Calculated properties

* Fr2Al2Sb2O7 [P-3m1]: r2SCAN meta-GGA mean Bader basin volume (Fr) 37.9 Å³, mean Bader basin volume (Al) 3.6 Å³, mean Bader basin volume (Sb) 26.1 Å³, mean Bader basin volume (O) 18.1 Å³
* Tl2TiI5Br [I4mm, No. 107]: r2SCAN+rVV10 mean Bader basin volume (Tl) 33.9 Å³, mean Bader basin volume (Ti) 10.0 Å³, mean Bader basin volume (I) 42.8 Å³, mean Bader basin volume (Br) 35.7 Å³